{"formula": "Sn3Ge2Si7", "sg": "P3m1, No. 156", "case": "-1% biaxial strain in the (11-20) plane", "xc": "DFT (r2SCAN)", "(11-20) out-of-plane strain [%]": 0.516}